First-principles data

At the r²SCAN level, Al2InGd in P4/mmm, no. 123 (remark: another spin order may be lower) shows a net moment of 7.10 μB/formula unit.

According to GGA-PBEsol, manganese copper nitride in P-4m2, no. 115 has a total spin moment of 0.00 μB/formula unit.

According to GGA-PBE, Mg2PdO4 in Imma has a total magnetic moment of 0.00 μB/formula unit.

According to r²SCAN, Ni7La12 in Im-3, no. 204 has a M_tot per f.u. of 0.00 μB.

At the GGA-PBE level, MoNaK2F6 in Fm-3m, no. 225 shows a M_tot per f.u. of 0.00 μB.

According to r2SCAN+U, FeMnO4 in Cmcm, no. 63 has a net magnetic moment of 3.0 μB per formula unit.

According to GGA-PBEsol, Ir2LaAs2 in P4/nmm, no. 129 has a total spin moment of 0.00 μB per formula unit.

At the r2SCAN+U level, FeMnF6 in P-1, no. 2 (remark: the magnetic order is undecided) shows a magnetic moment of 0.00 μB/formula unit.

At the r2SCAN+U level, HoFeO3 in Pnma (remark: in its own antiferromagnetic order; 4f moments left out) shows a net magnetic moment of 0.00 μB/formula unit.

According to r2SCAN+rVV10, KTiO2 in P41212 has a net magnetic moment of 1.0 μB/formula unit.

According to r2SCAN+rVV10, Sc5Sb3Te2 in Immm, no. 71 has a total magnetic moment per formula unit of 0.00 μB.

According to r2SCAN+rVV10, GaAuSr in P2_13, no. 198 has a magnetic moment of 0.00 μB per formula unit.

At the LDA (VWN) level, Al2Co3V in P4/mmm, no. 123 (remark: other calculations of this phase find no net moment) shows a magnetic moment of 1.68 μB/formula unit.

At the rev-vdW-DF2 level, Pd3Si2S6 in R-3m, no. 166 shows a total spin moment of 0.00 μB/formula unit.

According to r²SCAN, ZnBaSb2 in I4/mmm, no. 139 has a total spin moment of 0.00 μB per formula unit.

At the r²SCAN level, Pt40Fe15Zr in P1, no. 1 shows a total magnetization of 62.69 μB per formula unit.

At the HSE level, Sn2MgCaSr2 in Pmc2_1, no. 26 shows a M_tot per f.u. of 0.00 μB.

According to r2SCAN+U, LiMnO5P in P-1, no. 2 has a net magnetic moment of 0.00 μB per formula unit.

At the r²SCAN level, Ni5Fe2 in R-3m, no. 166 (remark: another spin order may be lower) shows a magnetic moment of 9.06 μB/formula unit.

According to r²SCAN, η-phase Fe2Ti4O has a total magnetic moment of 1.42 μB per formula unit.

At the r²SCAN level, Th2N2Se in P-3m1, no. 164 shows a net moment of 0.00 μB/formula unit.

At the r²SCAN level, Co4Nb5Ge in P1, no. 1 shows a total magnetization of 0.00 μB per formula unit.

At the r²SCAN level, LuNa2RbF6 in P4_2, no. 77 shows a total spin moment per formula unit of 0.00 μB.

At the r²SCAN level, Zr3DyN2 in C2/m, no. 12 (remark: 4f moments left out) shows a total spin moment of 0.00 μB per formula unit.